DFT results

According to HSE06+SOC, electrons in LiMoS2 in P-1 has a max. power factor/τ (T = 300 K) of 17 ×10¹⁰ W/(m K² s), a max. power factor/τ (T = 600 K) of 30 ×10¹⁰ W/(m K² s) and a max. power factor/τ (T = 900 K) of 33 ×10¹⁰ W/(m K² s). According to r2SCAN+rVV10, Ru2TeSe3 in Pm has a resistivity–mean free path product along the worst axis of 203 ×10⁻¹⁶ Ω m². At the DFT (r2SCAN) level, a neutral nitrogen vacancy (V_N) in MgScHfN3 in Imm2 shows a net moment change per monovacancy (ΔM_vac) of 0.00 μ_B. According to hybrid DFT (HSE06), Na2InPuBr6 in R3 has a calculated band gap E_g of 2.71 eV. According to r2SCAN+U, SrBi4Fe5O15 in P1 has a principal EFG component V_zz at the Sr site of 5.87 ×10²¹ V/m², an EFG asymmetry parameter η at the Sr site of 0.62, a magnitude of C_Q(Sr) of 43.3 MHz and a highest Sr NQR frequency of 6.99 MHz. According to DFT (r2SCAN), Mg6Ga3Sn in P2_1/c has a principal EFG component V_zz at the Sn site of 17.2 ×10²¹ V/m² and an EFG asymmetry parameter η at the Sn site of 0.29. At the r2SCAN+rVV10 level, the (112) face of Sc3CoC4 in Immm shows an electron work function of 3.40 eV. At the DFT (r2SCAN) level, Na5LuW4O16 in I41/a shows an E_coh with spin-orbit coupling of 5.79 eV per atom. According to DFT (r2SCAN), Hf2Zr2C3 in C2/m has a Drude plasma frequency of 3.7 eV, a Fermi-surface rms of the electron group velocity of 0.49 ×10⁶ m/s, a DOS at E_F summed over both spin channels of 0.32 per eV per atom, a dimensionless electron–phonon coupling (EPC) strength λ of 0.33, a transport EPC parameter of 0.36 and a phonon energy at which the cumulative transport electron-phonon coupling reaches half its total of 29 meV. At the r2SCAN+D3(BJ) level, Hf2NbSe2Te4 in P3m1 (uniaxial strain ∥ [11-20]: +1.5%) shows a lowest zone-center optical phonon frequency (negative if imaginary) of 17.99 cm-1. At the Boltzmann equation in r2SCAN level, LaBiO3 in R3c (temperature: 300) shows an isotropic average of the lattice thermal conductivity at room temperature at the r2SCAN level of 2.53 W m-1 K-1, a smallest principal value of the lattice thermal conductivity tensor at room temperature from the Boltzmann transport equation with r²SCAN of 2.24 W m-1 K-1, a κ_L anisotropy (max/min) at room temperature from the r²SCAN phonon BTE of 1.19, a mean fractional phonon linewidth at room temperature from r²SCAN Boltzmann transport calculations of 4.32 % and a Wigner coherence term as a fraction of the total lattice thermal conductivity at room temperature (r2SCAN, Boltzmann transport) of 14.85 %. According to r2SCAN+SOC, holes in BeCdSn2P4 in I-4 has a thermoelectric power (TEP) at room temperature with doping of 1e+18 per cubic centimetre of 466 uV/K, a thermoelectric power (TEP) at room temperature with doping of 1e+19 per cubic centimetre of 277 uV/K, a thermoelectric power (TEP) at room temperature with doping of 1e+20 per cubic centimetre of 121 uV/K and a thermoelectric power (TEP) at room temperature with doping of 1e+21 per cubic centimetre of 49 uV/K. According to a learned potential, amorphous Te-Ge-As (28 at.% Ge and 24 at.% As, balance Te) has a ρ of 5.166 g/cm^3, a number density of 31.243 atoms/nm³ and a mean coordination number ⟨r⟩ of 2.886. At the r2SCAN+rVV10 shifted to the HSE06 gap level, CsICl4 in C2/c shows a direct absorption onset at α = 1 μm⁻¹ of 3.74 eV, a calculated absorption onset relative to the band gap of 0.26 eV, a direct absorption onset at α = 10 μm⁻¹ of 4.27 eV, a direct absorption coefficient at 589 nm of 0.00 per μm and a limiting efficiency of a 0.5-micrometre-thick solar cell based on the direct absorption spectrum of 0.5 %. At the r2SCAN+U+rVV10 level, C6H20CoN2O12 in P-1 shows a modulus of rigidity (G) of 8.0 GPa, an E of 21.9 GPa, a Poisson's ratio (μ) of 0.36, a mass density of 1.87 g/cm^3, an inverse volume compressibility of 22.7 GPa and an A_U of 5.2. At the r2SCAN+U level, the (0001) face of Fe2BP3O12 in P6_3/m (top layer Fe, then 3 O, from the bulk band edges) shows a surface electron affinity χ of 3.24 eV.